formula, space group, theory, result
Ca2HfNbN4, P2/m, DFT-r2SCAN, volume of the unit cell 100.0 Å³; number of formula units Z 1
zinc-blende GaAs, F-43m, PW91, unit-cell volume (8 atoms) 193.3 Å³; volume per atom 24.17 Å³
Ba3PbHfO6, R-3c, DFT-r2SCAN, "unit cell volume (hexagonal axes, 66 atoms) 1177 Å³; volume per atom 17.84 Å³"
Sm4GaSbS9, Aea2, DFT-PBEsol, unit cell volume 2648 Å³; number of formula units Z 8
NaLi3B4O8, P1, DFT-PBEsol, conventional cell volume 167.0 Å³; number of formula units Z 1
Al2NAs, Pmn21, SevenNet-l3i5 (machine-learned potential), unit cell volume 124.7 Å³; number of atoms in the cell 8; volume per atom 15.58 Å³
Cu2NiSiS3Te, Cm, r²SCAN+rVV10, unit cell volume (Z = 2) 302.1 Å³
MgCo2Ga2, P4/mbm, DFT-r2SCAN, unit cell volume 135.5 Å³; number of formula units Z 2; volume per atom 13.55 Å³
Ta3Mo2Rh, P4/mmm, DFT-r2SCAN, cell volume V (6 atoms) 98.56 Å³
Tl3Ag, Fm-3m, DFT-PBEsol, unit-cell volume 406.4 Å³; number of formula units Z 4
AgTlTe, Pnma, PET-OMat-S (machine-learned potential), volume of the unit cell 347.6 Å³; number of formula units Z 4
SrCd2Si2, I4/mmm, PET-OMAD-S (machine-learned potential), cell volume (10 atoms) 216.9 Å³
SrCa2Cu3O6, C2/m, DFT-PBEsol, unit cell volume 287.6 Å³; number of atoms in the cell 24
MoFe3Si2, P4/mmm, rev-vdW-DF2, volume of the unit cell (6 atoms) 67.09 Å³
ordered Ge0.5Sn2.5C, R3m, DFT-r2SCAN, "volume of the conventional unit cell (hexagonal axes, 24 atoms) 535.0 Å³"
Al4GaP3Se3, Pmm2, DFT-r2SCAN, cell volume (11 atoms) 247.2 Å³
Hf2WSiO8, R3m, PET-OMat-S (machine-learned potential), volume of the unit cell (hexagonal axes) 951.7 Å³; number of formula units Z 3
Ir2Pt7B, R3m, r²SCANh, "volume of the unit cell (hexagonal axes, Z = 3) 426.3 Å³"
CaAuAg, Imm2, DFT (LDA), unit cell volume 254.6 Å³; number of atoms in the cell 12
HfWOs2, Fm-3m, DFT-r2SCAN, cell volume 256.0 Å³; number of formula units Z 4
ZrAlC2, P4/mmm, DFT-r2SCAN, unit cell volume (4 atoms) 46.78 Å³; volume per atom 11.70 Å³
SrNi4O8, R-3m, DFT-HSE06, "unit cell volume (hexagonal axes, 39 atoms) 494.1 Å³"
Ga2SnTe, R3m, r²SCAN+rVV10, "unit-cell volume (hexagonal axes, 12 atoms) 356.8 Å³; volume per atom 29.73 Å³"
Ge4Si, Imm2, DFT-PBEsol, volume of the unit cell 443.5 Å³; number of formula units Z 4; volume per atom 22.18 Å³
W3GaC2, P63/mmc, DFT-r2SCAN, unit-cell volume 148.7 Å³; number of formula units Z 2
SrCa3GeSi3, Pmm2, DFT-r2SCAN, volume of the unit cell 199.8 Å³; number of formula units Z 1
Nb3AsP2, C2, DFT-PBEsol, unit cell volume (24 atoms) 385.5 Å³; volume per atom 16.06 Å³
RaIF, P4/nmm, DFT-r2SCAN, unit cell volume (Z = 2) 188.5 Å³
Ni6ZnSb, P-6m2, DFT-r2SCAN, cell volume (Z = 1) 94.32 Å³
CaMg3H4N4, P2, r²SCAN+rVV10, conventional cell volume 124.4 Å³; number of formula units Z 1
Zr4AuCu, I422, DFT-HSE06, volume of the conventional unit cell 242.2 Å³; number of atoms in the cell 12
Cu6AlO8Cl, R-3m, DFT-r2SCAN, "cell volume (hexagonal axes, 48 atoms) 534.7 Å³; volume per atom 11.14 Å³"